First-principles data

RuNiNd (Imma, No. 74) was studied in r2SCAN meta-GGA (remark: 4f moments left out; the magnetic order is undecided), where its magnetic moment equals 0.17 μB per formula unit.

ReNaO₄ (P4̄3m, No. 215) was studied in DFT (PBE), where its magnetic moment equals 0.00 μB per formula unit.

Within BEEF-vdW, NaScO2 (P63/mmc) is found to have a magnetic moment per formula unit of 0.00 μB.

PdTl₂Se₂ (Pbam, No. 55) was studied in rev-vdW-DF2, where its net moment per formula unit equals 0.00 μB.